B1 Be1 W1 in Cmcm, no. 63 by r²SCAN → conventional cell volume 122.2 Å³, number of atoms in the cell 12